Formula, Space group, Theory, Result
Ca1 F3 In1, R3m, r2SCAN meta-GGA, ab-plane effective electron mass 0.52 m0; electron effective mass along c 0.48 m0
LiNiBO3, P-1, r2SCAN+U, conduction-band effective mass at 3° to the b direction 5.5 m0; electron mass 29° off the [10−1] direction 41 m0
Sr2InUO6, P21/c, r2SCAN+U, conduction-band effective mass along b 1.4 m0; me*[100] 1.9 m0; me* (⊥ ab) 25 m0
C5H9N2NaO6, P-1, r2SCAN+rVV10, electron effective mass at 27° from the normal to the ac plane 5.0 m0; electron mass 13° off the [1−1−1] direction 6.7 m0; electron effective mass in a direction tilted 17 degrees from the a axis 19 m0
Al2 Cu3 Ga1 Se6, C2, r2SCAN meta-GGA, conduction-band effective mass along b 0.15 m0; me*[100] 0.15 m0; me* (⊥ ab) 0.16 m0
F6 Hg1 Pb1, R-3, r2SCAN meta-GGA, ab-plane effective electron mass 0.55 m0; electron effective mass along c 0.48 m0
Ag1 Li1 Te4 Y2, P2/m, r2SCAN+rVV10, electron effective mass in a direction tilted 18 degrees from the a axis 0.48 m0; conduction-band effective mass along b 0.55 m0; me* at 18° from the ab-plane normal 0.62 m0
C5H13NO, P212121, r2SCAN+rVV10, conduction-band effective mass along b 1.9 m0; me*[100] 3.1 m0; electron effective mass along c 5.8 m0